DFT results

r²SCAN+U gives BaFe₂(PO₄)₂ in P1 (evaluated at temperature T = 600 K) a 50% thermal conductivity accumulation frequency at 100 nm grain size of 79 1/cm and a 90% thermal conductivity accumulation frequency at 100 nm grain size of 510 1/cm. r²SCAN gives Ba2YInO5 in Cmc21 (at 300 K) a 50% thermal conductivity accumulation frequency at 100 nm grain size of 75 1/cm and a 90% thermal conductivity accumulation frequency at 100 nm grain size of 205 1/cm. r²SCAN predicts that NdGaO₃ in Pnma (evaluated at temperature T = 600 K) has a 50% thermal conductivity accumulation frequency at 100 nm grain size of 73 1/cm and a 90% thermal conductivity accumulation frequency at 100 nm grain size of 379 1/cm. r²SCAN gives Gd2Hf2O7 in C2/m (at 300 K) a 50% thermal conductivity accumulation frequency at 100 nm grain size of 59 1/cm and a 90% thermal conductivity accumulation frequency at 100 nm grain size of 261 1/cm. r²SCAN+rVV10 gives NbS2Cl2 in C2/m (at 300 K) a 50% thermal conductivity accumulation frequency at 100 nm grain size of 64 1/cm and a 90% thermal conductivity accumulation frequency at 100 nm grain size of 127 1/cm. r²SCAN+rVV10 gives K₂GeSe₃ in P1̄ (evaluated at temperature T = 300 K) a 50% thermal conductivity accumulation frequency at 100 nm grain size of 28 1/cm and a 90% thermal conductivity accumulation frequency at 100 nm grain size of 110 1/cm. r²SCAN gives BaGeB₂S₆ in P1 (evaluated at temperature T = 600 K) a 50% thermal conductivity accumulation frequency at 100 nm grain size of 50 1/cm and a 90% thermal conductivity accumulation frequency at 100 nm grain size of 232 1/cm. r²SCAN gives LiBeSb in P6₃mc (evaluated at temperature T = 300 K) a 50% thermal conductivity accumulation frequency at 100 nm grain size of 85 1/cm and a 90% thermal conductivity accumulation frequency at 100 nm grain size of 115 1/cm. r²SCAN+rVV10 predicts that Rb₂AgVSe₄ in Fddd (evaluated at temperature T = 300 K) has a 50% thermal conductivity accumulation frequency at 100 nm grain size of 27 1/cm and a 90% thermal conductivity accumulation frequency at 100 nm grain size of 88 1/cm. r²SCAN gives Sr₃P₃N₇ in P2/c (evaluated at temperature T = 600 K) a 50% thermal conductivity accumulation frequency at 100 nm grain size of 72 1/cm and a 90% thermal conductivity accumulation frequency at 100 nm grain size of 587 1/cm. r²SCAN gives BaZrWO₆ in P3̄1c (evaluated at temperature T = 600 K) a 50% thermal conductivity accumulation frequency at 100 nm grain size of 49 1/cm and a 90% thermal conductivity accumulation frequency at 100 nm grain size of 260 1/cm. r²SCAN+U predicts that In₂GaVO₆ in R3 (evaluated at temperature T = 300 K) has a 50% thermal conductivity accumulation frequency at 100 nm grain size of 86 1/cm and a 90% thermal conductivity accumulation frequency at 100 nm grain size of 205 1/cm. r²SCAN+U gives orthorhombic ErCoO₃ (evaluated at temperature T = 300 K) a 50% thermal conductivity accumulation frequency at 100 nm grain size of 89 1/cm and a 90% thermal conductivity accumulation frequency at 100 nm grain size of 308 1/cm. r²SCAN+U gives Li₃Ni₂SbO₆ in C2/m (evaluated at temperature T = 300 K) a 50% thermal conductivity accumulation frequency at 100 nm grain size of 94 1/cm and a 90% thermal conductivity accumulation frequency at 100 nm grain size of 290 1/cm. r²SCAN+rVV10 gives Ca₂Bi in I4/mmm (evaluated at temperature T = 300 K) a 50% thermal conductivity accumulation frequency at 100 nm grain size of 56 1/cm and a 90% thermal conductivity accumulation frequency at 100 nm grain size of 190 1/cm. r²SCAN+rVV10 predicts that AgCdInSe₃ in Cm (evaluated at temperature T = 300 K) has a 50% thermal conductivity accumulation frequency at 100 nm grain size of 39 1/cm and a 90% thermal conductivity accumulation frequency at 100 nm grain size of 100 1/cm.